First-principles data

Formula, Space group, Method, Result
MgNi10P3, Fm-3m, r2SCAN, "electrons per atom (filled shells, Ni 3d) 8.9; band centre from the Fermi level (filled shells, Ni 3d) -2.07 eV; electrons per atom (filled shells, P 3p) 3.8; band centre from the Fermi level (filled shells, P 3p) -5.88 eV"
BaCINO, #62, r2SCAN, "electrons per atom (filled shells, N 2p) 3.9; band centre from the valence band top (filled shells, N 2p) -2.50 eV; electrons per atom (filled shells, I 5p) 5.7; band centre from the valence band top (filled shells, I 5p) -0.58 eV"
Pa2S6Sn, #15, r2SCAN+rVV10, "electrons per atom (filled shells, S 3p) 4.4; band centre from the valence band top (filled shells, S 3p) -2.04 eV"
Ba2SbSn8, #2, r2SCAN, "electrons per atom (filled shells, Sb 5s) 1.8; band centre from the Fermi level (filled shells, Sb 5s) -9.10 eV; electrons per atom (filled shells, Sb 5p) 3.4; band centre from the Fermi level (filled shells, Sb 5p) -2.75 eV"
GaZrTe, P4/nmm, r2SCAN, "electrons per atom (filled shells, Ga 4s) 1.1; band centre from the Fermi level (filled shells, Ga 4s) -5.88 eV; electrons per atom (filled shells, Ga 4p) 2.1; band centre from the Fermi level (filled shells, Ga 4p) -2.45 eV; electrons per atom (filled shells, Zr 4d) 3.1; band centre from the Fermi level (filled shells, Zr 4d) -2.19 eV"
C24H18N4O6PdS2, P-1, r2SCAN+rVV10, "electrons per atom (filled shells, C 2p) 2.8; band centre from the valence band top (filled shells, C 2p) -4.87 eV; electrons per atom (filled shells, O 2p) 4.8; band centre from the valence band top (filled shells, O 2p) -3.20 eV; electrons per atom (filled shells, S 3p) 1.7; band centre from the valence band top (filled shells, S 3p) -7.33 eV"
Ga2Ru3V, #123, r2SCAN, "electrons per atom (filled shells, Ga 4p) 2.1; band centre from the Fermi level (filled shells, Ga 4p) -4.05 eV"
Cs2TlPaF8, I-4m2, r2SCAN, "electrons per atom (filled shells, Cs 5p) 5.9; band centre from the valence band top (filled shells, Cs 5p) -4.94 eV; electrons per atom (filled shells, Tl 6s) 1.9; band centre from the valence band top (filled shells, Tl 6s) -1.43 eV; electrons per atom (filled shells, Tl 6p) 0.3; band centre from the valence band top (filled shells, Tl 6p) -2.53 eV"
Th2Ga2Te, R-3m, r2SCAN+rVV10, "electrons per atom (filled shells, Ga 4p) 2.2; band centre from the Fermi level (filled shells, Ga 4p) -3.21 eV; electrons per atom (filled shells, Te 5s) 1.6; band centre from the Fermi level (filled shells, Te 5s) -12.42 eV; electrons per atom (filled shells, Te 5p) 4.2; band centre from the Fermi level (filled shells, Te 5p) -4.22 eV"
F6PbRbRh, #74, r2SCAN, "electrons per atom (filled shells, Rb 4p) 6.0; band centre from the valence band top (filled shells, Rb 4p) -9.17 eV; electrons per atom (filled shells, Pb 6s) 1.9; band centre from the valence band top (filled shells, Pb 6s) -5.59 eV; electrons per atom (filled shells, Pb 6p) 0.7; band centre from the valence band top (filled shells, Pb 6p) -4.39 eV"
F5K2RbV, #71, r2SCAN+U, "electrons per atom (filled shells, Rb 4p) 6.0; band centre from the valence band top (filled shells, Rb 4p) -12.09 eV; electrons per atom (filled shells, K 3p) 6.0; band centre from the valence band top (filled shells, K 3p) -14.53 eV; electrons per atom (filled shells, V 3d) 3.4; band centre from the valence band top (filled shells, V 3d) -0.80 eV"
NbSn2TaTe4, #187, r2SCAN+rVV10, "electrons per atom (filled shells, Nb 4d) 4.5; band centre from the Fermi level (filled shells, Nb 4d) -2.23 eV; electrons per atom (filled shells, Te 5s) 1.7; band centre from the Fermi level (filled shells, Te 5s) -11.64 eV; electrons per atom (filled shells, Te 5p) 4.2; band centre from the Fermi level (filled shells, Te 5p) -3.27 eV"
AgGaMgPd, #216, r2SCAN, "electrons per atom (filled shells, Pd 4d) 9.5; band centre from the Fermi level (filled shells, Pd 4d) -3.28 eV; electrons per atom (filled shells, Ag 4d) 9.8; band centre from the Fermi level (filled shells, Ag 4d) -5.71 eV; electrons per atom (filled shells, Ga 4s) 1.4; band centre from the Fermi level (filled shells, Ga 4s) -6.97 eV"
CaSc2Pd9, R-3m, r2SCAN, "electrons per atom (filled shells, Sc 3d) 1.6; band centre from the Fermi level (filled shells, Sc 3d) -2.52 eV; electrons per atom (filled shells, Pd 4d) 9.4; band centre from the Fermi level (filled shells, Pd 4d) -2.90 eV"
Cl3F10K3Sn5, #63, r2SCAN+rVV10, "electrons per atom (filled shells, K 3p) 6.0; band centre from the valence band top (filled shells, K 3p) -11.79 eV; electrons per atom (filled shells, Sn 5s) 1.7; band centre from the valence band top (filled shells, Sn 5s) -3.81 eV; electrons per atom (filled shells, Sn 5p) 1.0; band centre from the valence band top (filled shells, Sn 5p) -3.56 eV"
Au2Cs2P2S6, #12, r2SCAN+rVV10, "electrons per atom (filled shells, Cs 5p) 6.0; band centre from the valence band top (filled shells, Cs 5p) -7.29 eV; electrons per atom (filled shells, Au 5d) 9.6; band centre from the valence band top (filled shells, Au 5d) -2.89 eV; electrons per atom (filled shells, P 3p) 2.9; electrons per atom (filled shells, S 3p) 4.6"
CoHf4Ni, #97, r2SCAN, "electrons per atom (filled shells, Hf 5d) 3.1; band centre from the Fermi level (filled shells, Hf 5d) -1.87 eV; electrons per atom (filled shells, Co 3d) 7.9; band centre from the Fermi level (filled shells, Co 3d) -2.11 eV; electrons per atom (filled shells, Ni 3d) 8.8; band centre from the Fermi level (filled shells, Ni 3d) -2.59 eV"
Ag2SSe2Sn, #36, r2SCAN+rVV10, "electrons per atom (filled shells, Ag 4d) 9.8; band centre from the valence band top (filled shells, Ag 4d) -3.37 eV; electrons per atom (filled shells, Sn 5s) 1.3; band centre from the valence band top (filled shells, Sn 5s) -8.66 eV; electrons per atom (filled shells, Sn 5p) 2.0; electrons per atom (filled shells, Se 4p) 4.7"
NaBaIF2, P4mm, r2SCAN+rVV10, "electrons per atom (filled shells, Ba 5p) 5.9; band centre from the valence band top (filled shells, Ba 5p) -10.57 eV; electrons per atom (filled shells, I 5p) 5.7; band centre from the valence band top (filled shells, I 5p) -0.69 eV; electrons per atom (filled shells, F 2p) 5.8; band centre from the valence band top (filled shells, F 2p) -2.75 eV"
PdC10N2H10Cl2, #2, r2SCAN+rVV10, "electrons per atom (filled shells, C 2p) 2.9; band centre from the valence band top (filled shells, C 2p) -5.11 eV; electrons per atom (filled shells, Cl 3p) 5.6; band centre from the valence band top (filled shells, Cl 3p) -1.64 eV"
CsRbAs2S4, C2, r2SCAN+rVV10, "electrons per atom (filled shells, Cs 5p) 6.0; band centre from the valence band top (filled shells, Cs 5p) -7.72 eV; electrons per atom (filled shells, Rb 4p) 6.0; band centre from the valence band top (filled shells, Rb 4p) -10.61 eV; electrons per atom (filled shells, As 4s) 1.8; band centre from the valence band top (filled shells, As 4s) -10.07 eV"
Ga2PdSc8, #12, r2SCAN, "electrons per atom (filled shells, Sc 3d) 1.8; band centre from the Fermi level (filled shells, Sc 3d) -1.23 eV; electrons per atom (filled shells, Pd 4d) 9.2; band centre from the Fermi level (filled shells, Pd 4d) -4.02 eV; electrons per atom (filled shells, Ga 4s) 1.3; band centre from the Fermi level (filled shells, Ga 4s) -6.54 eV"
Ag5La2Zn12, #166, r2SCAN, "electrons per atom (filled shells, Zn 3d) 10; band centre from the Fermi level (filled shells, Zn 3d) -7.50 eV"
InPd2Sc4Zn, #166, r2SCAN, "electrons per atom (filled shells, Sc 3d) 1.8; band centre from the Fermi level (filled shells, Sc 3d) -1.95 eV; electrons per atom (filled shells, Pd 4d) 9.3; band centre from the Fermi level (filled shells, Pd 4d) -3.47 eV; electrons per atom (filled shells, Zn 3d) 9.9; band centre from the Fermi level (filled shells, Zn 3d) -7.41 eV"
AgBaGaIn2, #107, r2SCAN, "electrons per atom (filled shells, In 5p) 2.2; band centre from the Fermi level (filled shells, In 5p) -2.77 eV; electrons per atom (filled shells, Ga 4s) 1.3; band centre from the Fermi level (filled shells, Ga 4s) -5.97 eV; electrons per atom (filled shells, Ga 4p) 2.5; band centre from the Fermi level (filled shells, Ga 4p) -2.41 eV"
Bi2Pd3Sb2, #12, r2SCAN, "electrons per atom (filled shells, Sb 5s) 1.8; band centre from the Fermi level (filled shells, Sb 5s) -9.36 eV; electrons per atom (filled shells, Sb 5p) 3.2; band centre from the Fermi level (filled shells, Sb 5p) -3.43 eV"
PaPb2S6Tl3, #12, r2SCAN+rVV10, "electrons per atom (filled shells, Tl 6s) 1.9; band centre from the valence band top (filled shells, Tl 6s) -3.90 eV; electrons per atom (filled shells, Tl 6p) 0.9; electrons per atom (filled shells, Pb 6s) 1.9; band centre from the valence band top (filled shells, Pb 6s) -6.39 eV; electrons per atom (filled shells, Pb 6p) 1.5"
In3N3Ti2Zr4, #15, r2SCAN, "electrons per atom (filled shells, In 5p) 2.2; band centre from the Fermi level (filled shells, In 5p) -2.96 eV; electrons per atom (filled shells, N 2p) 4.1; band centre from the Fermi level (filled shells, N 2p) -5.48 eV"
AsCNbTa, #164, r2SCAN, "electrons per atom (filled shells, As 4s) 1.5; band centre from the Fermi level (filled shells, As 4s) -12.19 eV; electrons per atom (filled shells, As 4p) 3.6; band centre from the Fermi level (filled shells, As 4p) -4.24 eV"
Er5Pd2In4, Pbam, r2SCAN, "electrons per atom (filled shells, In 5p) 2.3; band centre from the Fermi level (filled shells, In 5p) -2.30 eV"
AuCuH6Rb2, #139, r2SCAN, "electrons per atom (filled shells, Rb 4p) 6.0; band centre from the valence band top (filled shells, Rb 4p) -11.20 eV; electrons per atom (filled shells, Cu 3d) 9.8; band centre from the valence band top (filled shells, Cu 3d) -1.46 eV; electrons per atom (filled shells, Au 5d) 9.5; band centre from the valence band top (filled shells, Au 5d) -5.05 eV"
EuGdLiS3, #12, r2SCAN, "electrons per atom (filled shells, Eu 5d) 1.4; electrons per atom (filled shells, Eu 4f) 6.9; band centre from the Fermi level (filled shells, Eu 4f) -0.15 eV; electrons per atom (filled shells, Gd 5d) 1.9; electrons per atom (filled shells, Gd 4f) 7.1; band centre from the Fermi level (filled shells, Gd 4f) -5.99 eV"